Simulation summary

crystal, symmetry, functional, result
rock-salt lithium chloride, "Fm-3m, #225", PBE+D3, unit cell volume 133.3 Å³; number of formula units Z 4; volume per atom 16.66 Å³
NiCo₂Fe, "R-3m, #166", DFT (PBE), "unit cell volume (hexagonal axes, 12 atoms) 133.2 Å³"
CuV₃Ti₂, "R-3m, #166", HSE06 hybrid DFT, "unit cell volume (hexagonal axes, 18 atoms) 255.5 Å³; volume per atom 14.20 Å³"
Co₂NdP₂, "I4/mmm, #139", r2SCAN meta-GGA, unit cell volume (Z = 2) 149.4 Å³
FeCdNa₂F₇, "Imma, #74", PBE+U, unit cell volume (Z = 4) 653.4 Å³
Ruddlesden-Popper barium orthostannate, -, HSE06 hybrid DFT, unit cell volume (Z = 2) 228.9 Å³
Bi6O8S, R-3, MACE-MPA-0 (machine-learned potential), "unit cell volume (hexagonal axes, 45 atoms) 813.7 Å³"
Bi₂Pb₂Mg, "P-3m1, #164", r2SCAN meta-GGA, unit cell volume 165.6 Å³; number of atoms in the cell 5; volume per atom 33.11 Å³
NbCo2B2, I4/mmm, r²SCAN+rVV10, unit cell volume 94.94 Å³; number of atoms in the cell 10; volume per atom 9.494 Å³
BaScO2F, P4/mmm, r2SCAN meta-GGA, unit cell volume 72.15 Å³; number of formula units Z 1
NiTiGe, "Pnma, #62", DFT (PBEsol), unit cell volume 162.1 Å³; number of atoms in the cell 12
Ba₇Br₂Cl₁₂, "P-6, #174", r²SCAN+rVV10, unit cell volume 633.1 Å³; number of formula units Z 1
SnGe3Si6, I-4m2, r2SCAN meta-GGA, unit cell volume 443.0 Å³; number of formula units Z 2
MgLi₆I₈, "Fm-3m, #225", r2SCAN meta-GGA, unit cell volume (60 atoms) 1744 Å³
ZnMgNa₂As₂, "P-4m2, #115", HSE06 hybrid DFT, unit cell volume 131.1 Å³; number of formula units Z 1
Zn₂N, "Ia-3, #206", r2SCAN meta-GGA, unit cell volume 904.3 Å³; number of formula units Z 24
Sc₃InO₆, "Cm, #8", DFT (PBEsol), unit cell volume (Z = 2) 244.3 Å³
ZrGeO₄ (zirconium germanate), "I-4m2, #119", DFT-LDA, unit cell volume 144.9 Å³; number of formula units Z 2
VMn₂K₃O₈, "P-3m1, #164", PBE+U, unit cell volume (Z = 1) 209.3 Å³
CrRuAs₂, "Pmc2₁, #26", DFT (PBEsol), unit cell volume 118.4 Å³; number of formula units Z 2
TaHfGe₂Si₂, "C2, #5", SevenNet-0 (machine-learned potential), unit cell volume 194.8 Å³; number of atoms in the cell 12; volume per atom 16.24 Å³
Lu₂OIBr, "C2/m, #12", r²SCAN+D3(BJ), unit cell volume 516.0 Å³; number of formula units Z 4
RhPtAgO₄, "P2/m, #10", r2SCAN meta-GGA, unit cell volume (7 atoms) 93.80 Å³
WMoZrO₈, "P3m1, #156", rev-vdW-DF2, unit cell volume (11 atoms) 179.0 Å³
HgAg₂SiTe₂Se₂, "C2, #5", HSEsol, unit cell volume (16 atoms) 443.7 Å³
Na₄GeO₄ (sodium orthogermanate), "P-1, #2", DFT (PBEsol), unit cell volume 244.5 Å³; number of formula units Z 2
HfNiTi2Si4, Pm, r2SCAN meta-GGA, unit cell volume (8 atoms) 121.6 Å³; volume per atom 15.20 Å³
Sn₂MoSe₃Te₃, "P3m1, #156", DFT-LDA, unit cell volume 229.4 Å³; number of atoms in the cell 9
Al₂CuLiS₄, "P2₁, #4", r2SCAN meta-GGA, unit cell volume (Z = 2) 304.3 Å³
Cd₃BeSe₄, "P-43m, #215", r2SCAN meta-GGA, unit cell volume (8 atoms) 204.0 Å³
HgCd₃S₄, "Cm, #8", rev-vdW-DF2, unit cell volume (16 atoms) 412.1 Å³
Mn₂Y₃C₆, "P6₃/m, #176", r2SCAN meta-GGA, unit cell volume (22 atoms) 283.6 Å³